Simulation summary

crystal, symmetry, method, elastic tensor component C11 [GPa], elastic tensor component C12 [GPa], elastic tensor component C13 [GPa], elastic tensor component C22 [GPa], elastic tensor component C23 [GPa], elastic tensor component C33 [GPa]
Ag5Zn2F12, "C2/m, monoclinic", r²SCAN, 88.8, 54.7, 29.3, 108, 33.5, 55.7